Simulation summary

r2SCAN+rVV10 gives Cm₂AsSe [R3̄m] an energy above hull of 0.0 meV/atom, a cohesive energy of 5.34 eV/atom, a states at Fermi level of 0.41 per eV per atom, an unenhanced Sommerfeld coefficient of 1.17 ×10⁻⁴ k_B/K per atom, a density of 10.59 g/cm³ and a net moment of 0.00 μB per formula unit.
r²SCAN predicts that Sc4Ir2Ag [R-3m] has an energy above hull of 7 meV/atom, a cohesive energy of 5.52 eV/atom, a states at Fermi level of 0.59 per eV per atom, an unenhanced Sommerfeld coefficient of 9.73 mJ/(mol K²), a density of 8.24 g/cm³ and a formation energy with spin-orbit coupling of -0.767 eV/atom.
r²SCAN predicts that CuH [P63mc] has a vibrational entropy (50 K) of 9.0 J/(mol K), a vibrational entropy (100 K) of 21.2 J/(mol K), a vibrational entropy (200 K) of 37.0 J/(mol K), a vibrational entropy (298 K) of 47.4 J/(mol K), a vibrational entropy (600 K) of 70.6 J/(mol K) and a vibrational entropy (1000 K) of 92.4 J/(mol K).
r²SCAN gives ordered Hf₀.₂₅Zr₀.₇₅Mn₂ [R3m] an energy above hull of 35 meV/atom, a cohesive energy of 4.25 eV/atom, a states at Fermi level of 0.71 per eV per atom, an unenhanced Sommerfeld coefficient of 5.01 mJ/(mol K²), a density of 7.53 g/cm³ and a formation energy with spin-orbit coupling of -0.143 eV/atom.
r2SCAN, harmonic, at constant volume predicts that YNi4P2 [P42/mnm] has a harmonic heat capacity at 298 K by r2SCAN of 157.5 J/(mol K).
r²SCAN gives amorphous Fe67Y20B13 (remark: a learned potential made the glass) a vibrational entropy at 300 K of 3.60 k_B per atom and a zero-point energy of 40.0 meV/atom.
GGA-PBEsol gives CaMg5Bi4 [P-3m1] a lowest optical phonon at the zone centre (negative if imaginary) of 32.75 cm⁻¹, a mean linear thermal expansion coefficient at 300 K of 16.73 10⁻⁶/K, a mean Grüneisen parameter at 300 K of 1.414, a heat capacity at constant pressure at 300 K of 243.9 J/(mol K) and an entropy at 298.15 K of 417.0 J/(mol K).
PBEsol+DMFT at 600 K predicts that CaCu6O8 [Fm-3m] has a magnetic ions' share of the states at the poorer edge of the gap by DMFT, taken as 0 if there is no gap or a wide band sets it of 0.00 % and an electronic heat capacity coefficient by DMFT of 54 mJ/(mol K²).
PBEsol+DMFT predicts that ZrV₂N [P4/nmm] has an electronic heat capacity coefficient γ of 10.912 mJ/(mol K²).
r2SCAN, harmonic gives Pd₃Sn₂P [Cmc2₁] a ratio of the lowest phonon gap's upper edge to its lower (1 if there is no gap) by r2SCAN of 1.17, a zero-point energy by r2SCAN of 26.8 meV per atom and a vibrational entropy at 298 K by r2SCAN of 227.4 J/(mol K).
r²SCAN gives Ti₆WCo₅ [Immm] an energy above hull of 34 meV/atom, a cohesive energy of 5.29 eV/atom, a states at Fermi level of 0.50 per eV per atom, an unenhanced Sommerfeld coefficient of 14.0 mJ/(mol K²), a density of 7.70 g/cm³ and a formation energy with spin-orbit coupling of -0.311 eV/atom.
r²SCAN gives Sc₃Ag₂Al [P4/mmm] an energy above hull of 0.0 meV/atom, a cohesive energy of 3.91 eV/atom, a states at Fermi level of 0.53 per eV per atom, an unenhanced Sommerfeld coefficient of 7.50 mJ/(mol K²) and a density of 5.29 g/cm³.